DFT results

AgZnCrF6 [P-31c, trigonal], at 300 kelvin / r2SCAN+U / median speed (heat carriers along the worst direction): 1.2 km/s / median lifetime (heat carriers along the worst direction): 4.2 ps
KPrS2 [R-3m, rhombohedral], at 300 kelvin / r2SCAN+rVV10 / median speed (heat carriers along the best direction): 1.7 km/s / median lifetime (heat carriers along the best direction): 9.0 ps
alpha-vanadium pentoxide, at 300 kelvin / r2SCAN+rVV10 / median speed (heat carriers along the best direction): 3.1 km/s / median lifetime (heat carriers along the best direction): 4.6 ps
AuPS2 [Pm, monoclinic], at 300 kelvin / r2SCAN+rVV10 / median speed (heat carriers along the best direction): 3.9 km/s / median lifetime (heat carriers along the best direction): 4.4 ps